Computed values

In7As5S3 (space group Cm) | r2SCAN+rVV10 | cell volume V (Z = 2) 820.5 Å³
CaSeO$_4$ (space group I4$_1$/amd) | r²SCAN | cell volume V 329.5 Å³ | number of atoms in the cell 24
Mg$_2$CdZn$_2$Se$_5$ (space group Imm2) | HSEsol | volume of the conventional unit cell 496.0 Å³ | number of formula units Z 2
TlMnCrO6 (space group C2) | r2SCAN+U | volume of the unit cell (18 atoms) 198.7 Å³